Q: What does r²SCAN give for La$_{2}$SiO$_{7}$C in P-1?
A: The axial strain ε$_{a}$ (%) at a volume strain of 1% is 0.37, the per cent change in b-axis length for a unit-cell volume change of 1 per cent is 0.26 and the % change in c per 1% change in cell volume is 0.34.

Q: What does r²SCAN give for Nb4GaC3 in P63/mmc?
A: The axial strain ε$_{a}$ (%) at a volume strain of 1% is 0.30 and the % change in c per 1% change in cell volume is 0.39.

Task: estimate the r²SCAN result for VSi$_{2}$ in Fddd.
Answer: axial strain ε$_{a}$ (%) at a volume strain of 1% 0.31, per cent change in b-axis length for a unit-cell volume change of 1 per cent 0.48 and % change in c per 1% change in cell volume 0.22

Q: What does r2SCAN+rVV10 give for SrZn2Sb2 in P-3m1?
A: The axial strain ε$_{a}$ (%) at a volume strain of 1% is 0.30 and the % change in c per 1% change in cell volume is 0.40.

Task: estimate the r²SCAN result for Al$_{3}$RuSc$_{4}$ in P4/mmm.
Answer: axial strain ε$_{a}$ (%) at a volume strain of 1% 0.21 and % change in c per 1% change in cell volume 0.57

Task: estimate the r2SCAN+U result for CaCrF5 in C2/c.
Answer: axial strain ε$_{a}$ (%) at a volume strain of 1% 0.27, per cent change in b-axis length for a unit-cell volume change of 1 per cent 0.39 and % change in c per 1% change in cell volume 0.32

Task: estimate the r²SCAN result for itsiite (CaBa$_{2}$Si$_{4}$B$_{2}$O$_{14}$).
Answer: axial strain ε$_{a}$ (%) at a volume strain of 1% 0.28 and % change in c per 1% change in cell volume 0.44

Q: What does r²SCAN give for hexagonal HfB$_{2}$?
A: The axial strain ε$_{a}$ (%) at a volume strain of 1% is 0.30 and the % change in c per 1% change in cell volume is 0.39.

Q: What does r²SCAN give for epsilon-Cu3Sn in Pmmn?
A: The axial strain ε$_{a}$ (%) at a volume strain of 1% is 0.21, the per cent change in b-axis length for a unit-cell volume change of 1 per cent is 0.35 and the % change in c per 1% change in cell volume is 0.44.

Q: What does r²SCAN give for Nb4NiSi in P4/mcc?
A: The axial strain ε$_{a}$ (%) at a volume strain of 1% is 0.34 and the % change in c per 1% change in cell volume is 0.31.

Q: What does r²SCAN give for Sr$_{3}$ScB$_{3}$O$_{9}$ in R-3?
A: The axial strain ε$_{a}$ (%) at a volume strain of 1% is 0.39 and the % change in c per 1% change in cell volume is 0.22.

Q: What does r²SCAN give for ScTbGe in I4/mmm?
A: The axial strain ε$_{a}$ (%) at a volume strain of 1% is 0.37 and the % change in c per 1% change in cell volume is 0.26.